Computed values

zinc-blende MgSe (F-43m) was studied in DFT (r2SCAN), where its unit cell volume equals 209.4 Å³ and its number of atoms in the cell equals 8.
trigonal CoNiCu₂ (P3m1) was studied in DFT (PBE), where its unit cell volume (4 atoms) equals 45.71 Å³.
rhombohedral VMn₂GaO₆ (R3) was studied in DFT (r2SCAN), where its unit cell volume (hexagonal axes, Z = 3) equals 303.3 Å³.
trigonal Ga₃SbN₄ (P3m1) was studied in r2SCAN+SOC, where its unit cell volume (Z = 1) equals 103.3 Å³.
Within DFT (r2SCAN), monoclinic LaTaO₄ (C2/c) is found to have a unit cell volume of 331.7 Å³ and a number of formula units Z of 4.
Within PET-OMAD-S (machine-learned potential), CuAu-ordered CuGaSe₂ is found to have a unit cell volume (4 atoms) of 85.96 Å³ and a volume per atom of 21.49 Å³.
TiRuSi (Pnma) was studied in mBEEF, where its unit cell volume (Z = 4) equals 170.5 Å³.
Within DFT (PBEsol), LiCaMg2 (P4/mmm) is found to have a unit cell volume of 100.8 Å³ and a number of formula units Z of 1.
cubic InSnSb (F4̄3m) was studied in PET-OMat-S (machine-learned potential), where its unit cell volume equals 378.8 Å³, its number of formula units Z equals 4 and its volume per atom equals 31.57 Å³.
Within DFT (r2SCAN), Y4Nb2Sn3C3 (C2/c) is found to have a unit cell volume of 941.8 Å³ and a number of atoms in the cell of 48.
monoclinic ordered In₀.₅Ga₀.₅N (P2/m) was studied in r2SCAN0, where its unit cell volume equals 129.2 Å³ and its number of atoms in the cell equals 12.
Within DFT (r2SCAN), rhombohedral Rb₃CaAsI₂ (R3m) is found to have a unit cell volume (hexagonal axes) of 933.7 Å³ and a number of formula units Z of 3.
Within DFT (LDA), GeO2 (I-4m2) is found to have a unit cell volume (24 atoms) of 388.4 Å³.
cubic SrF2 (Fm-3m) was studied in HSE06+D3, where its unit cell volume (Z = 4) equals 190.7 Å³ and its volume per atom equals 15.89 Å³.
monoclinic Mg₄AsPN₆ (Cm) was studied in DFT (PBEsol), where its unit cell volume (24 atoms) equals 274.3 Å³.
tetragonal Y₂MgPd₂ (P4/mbm) was studied in DFT (r2SCAN), where its unit cell volume equals 222.5 Å³, its number of atoms in the cell equals 10 and its volume per atom equals 22.25 Å³.